Simulation summary

## nickel bromide, 2D slab, +2% uniaxial strain in its plane, at right angles to a shortest lattice vector
DFT-PBE results
magnetic moment: 0.67 μ_B/atom

## Ba2CdS3 [Cmc21]
r²SCAN+rVV10 results
magnetic moment: 0.00 μ_B/atom

## ReO2I2 [No. 139]
vdW-DF-cx results
magnetic moment: 0.00 μ_B/atom

## InRu2Lu [No. 225]
DFT-r2SCAN results
magnetic moment: 0.10 μ_B/atom

## Mn2MgP2 [No. 11]
r²SCAN+rVV10 results
magnetic moment: 0.00 μ_B/atom

## paraguanajuatite (bismuth selenide)
r²SCAN+D4 results
magnetic moment: 0.00 μ_B/atom

## WTaZr [No. 74]
DFT-PBE results
magnetic moment: 0.00 μ_B/atom

## vacancy-ordered double perovskite Cs2TeBr6 [Fm-3m]
DFT-r2SCAN results
magnetic moment: 0.00 μ_B/atom

## MoCrO6 [No. 5]
r²SCAN+rVV10 results
magnetic moment: 0.00 μ_B/atom

## Ga3Mn2Li3O8 [No. 6]
r²SCAN+U results
magnetic moment: 0.00 μ_B/atom

## CoLaGe2 [No. 63]
DFT-r2SCAN results
remark: the magnetic order is undecided
magnetic moment: 0.21 μ_B/atom

## AuAsTe [P212121]
r²SCAN+D4 results
magnetic moment: 0.00 μ_B/atom

## LiRbO [No. 64]
optB86b-vdW results
magnetic moment: 0.00 μ_B/atom

## sodium stannate [No. 12]
DFT-r2SCAN results
magnetic moment: 0.00 μ_B/atom

## Bi2BrF7 [No. 8]
r²SCAN+rVV10 results
magnetic moment: 0.00 μ_B/atom

## Re6WB3 [No. 186]
DFT-r2SCAN results
magnetic moment: 0.00 μ_B/atom

## HgSrSbH [No. 129]
DFT-r2SCAN results
magnetic moment: 0.00 μ_B/atom

## niobium dinitride [No. 140]
DFT-r2SCAN results
magnetic moment: 0.00 μ_B/atom

## Mn2RhPt2 [I4/mmm]
DFT-r2SCAN results
magnetic moment: 0.00 μ_B/atom

## Ba2AsCl [No. 15]
r²SCAN+rVV10 results
magnetic moment: 0.00 μ_B/atom

## yttrium oxyfluoride [No. 164]
r²SCAN+rVV10 results
magnetic moment: 0.00 μ_B/atom

## HfLiF5 [No. 15]
DFT-r2SCAN results
magnetic moment: 0.00 μ_B/atom

## Mn3ReTi2 [No. 194]
DFT-r2SCAN results
magnetic moment: 0.00 μ_B/atom

## NiMn2Sb [No. 129]
r²SCAN+rVV10 results
magnetic moment: 0.26 μ_B/atom